Calculated properties

| Compound | Symmetry | Theory | Remark | Result |
|---|---|---|---|---|
| MnCuZn2 | P4/mmm | DFT (LDA) | - | conventional cell volume 46.88 Å³; number of formula units Z 1; volume per atom 11.72 Å³ |
| BaNiBiO₆ | #149 | DFT (r2SCAN) | - | conventional cell volume 138.4 Å³; number of atoms in the cell 9 |
| TiAl₆ | #12 | EAM (force field) | - | conventional cell volume (Z = 2) 230.2 Å³ |
| wurtzite indium(III) phosphide | #186 | LAK | - | conventional cell volume (4 atoms) 106.9 Å³; volume per atom 26.73 Å³ |
| Sr2ZnGa3 | Pmm2 | PET-OMAD-S (machine-learned potential) | - | conventional cell volume (Z = 1) 149.3 Å³; volume per atom 24.88 Å³ |
| CsMnSb | #129 | DFT-PBEsol | - | conventional cell volume 189.1 Å³; number of formula units Z 2 |
| Co5RuNi6Cu3 | P31m | hybrid DFT (HSE06) | doubtful | conventional cell volume (15 atoms) 180.2 Å³; volume per atom 12.01 Å³ |
| AgScOS | #156 | DFT-PBEsol | - | conventional cell volume 69.77 Å³; number of formula units Z 1 |